Computed values

| crystal | symmetry | system | functional | result |
|---|---|---|---|---|
| cubic MoCr4In | F-43m, cubic | at the lattice parameters of MoCr4Al | r²SCAN+rVV10 | DOS within ~0.2 eV of E_F 0.562 states/eV per atom |
| cubic TaHfW2 | Fm-3m, cubic | at the lattice parameters of TaNbW2 | r2SCAN | DOS within ~0.2 eV of E_F 1.016 states/eV per atom; ⟨v_F⟩ 6.227 10⁵ m/s; isotropic shear modulus μ (Hill approximation) 80.27 GPa; Hill Young's modulus E_H 217.8 GPa; elastic modulus C11 355.6 GPa; elastic modulus C12 203.1 GPa |
| orthorhombic Mo5Ru3 | Cmmm, orthorhombic | at the lattice parameters of Ta5Ru3 | WC | DOS within ~0.2 eV of E_F 1.071 states/eV per atom |
| hexagonal RuIr3 | P63/mmc, hexagonal | - | r2SCAN | DOS within ~0.2 eV of E_F 1.057 states/eV per atom |
| monoclinic MoVSi2 | P2/m, monoclinic | - | WC | DOS within ~0.2 eV of E_F 0.710 states/eV per atom; ⟨v_F⟩ 5.089 10⁵ m/s |
| MoPd7 | I4/mmm | -0.75% biaxial strain in the (100) plane | PBEsol | DOS within ~0.2 eV of E_F 0.916 states/eV per atom; E(ε) − E(0) 1.388 meV atom⁻¹; avg. in-plane stress (+ = tension) -2.061 GPa |
| Ta6PdPt | Pm-3 | -1.6% uniaxial strain along [111] | r2SCAN | DOS within ~0.2 eV of E_F 0.995 states/eV per atom; E(ε) − E(0) 3.039 meV atom⁻¹; applied uniaxial stress (σ > 0 for tension) -3.521 GPa |
| orthorhombic Fe3CuNi2Ge2 | Fmmm, orthorhombic | - | LDA | DOS within ~0.2 eV of E_F 0.750 states/eV per atom; spin polarisation near the Fermi level -60.63 %; largest single-site spin moment (m_max) 1.961 μ_B |